DFT results

monoclinic F3OV (P2_1/c, #14); rVV10; cell volume 267.4 Å³; number of formula units Z 4
tetragonal Ag2S4W (I-42m, #121); HSE06+D3; cell volume (14 atoms) 320.7 Å³
tetragonal GeO8SiZr2 (I-4, #82); DFT (PBEsol); cell volume 242.5 Å³; number of formula units Z 2
tetragonal BaIn2Tl2 (I4/mmm, #139); DFT (r2SCAN); cell volume (Z = 2) 318.2 Å³
tetragonal Cu4La (I-4m2, #119); DFT (r2SCAN); cell volume 1491 Å³; number of formula units Z 18
Ru2Al3 (I4/mmm); hybrid DFT (HSE06); cell volume (10 atoms) 134.1 Å³; volume per atom 13.41 Å³
tetragonal Fe3GaNi12 (P4/mmm, #123); DFT (r2SCAN); cell volume 174.4 Å³; number of atoms in the cell 16
monoclinic BHS (P2_1/m, #11); r2SCAN+D3(BJ); cell volume (Z = 2) 78.48 Å³
triclinic Ga3S2SeTe3Tl3 (P1, #1); MACE-MPA-0+D3(BJ) (machine-learned potential); cell volume (12 atoms) 331.8 Å³; volume per atom 27.65 Å³
hexagonal H2Pd2Pr (P6/mmm, #191); DFT (r2SCAN); cell volume (5 atoms) 68.55 Å³
trigonal Nb2Ni3P4 (P-3m1, #164); r2SCAN+rVV10; cell volume 123.9 Å³; number of formula units Z 1
Sr2RuRhGe2 (P-4m2); PET-OMat-S (machine-learned potential) (remark: doubtful: it relaxed to a cell whose proportions differ from the given one's by over 8%); cell volume (Z = 1) 152.7 Å³
tetragonal Hf2Mg2Sc (I4/mmm, #139); MS2; cell volume 218.4 Å³; number of atoms in the cell 10
Sr4Cu2O4BrClI2 (Amm2); DFT (PBEsol); cell volume 580.4 Å³; number of formula units Z 2; volume per atom 20.73 Å³
Co2(AsO4)Cl (P21/m); r2SCAN+U; cell volume (Z = 2) 225.6 Å³
NbMn8Fe3 (P3m1); DFT (r2SCAN) (remark: doubtful: it relaxed to a cell whose proportions differ from the given one's by over 8%); cell volume (Z = 1) 165.0 Å³